Calculated properties

Calculations on ZrSiO4 (F-43m) with SevenNet-l3i5 (machine-learned potential) yield a cell volume V (24 atoms) of 577.7 Å³.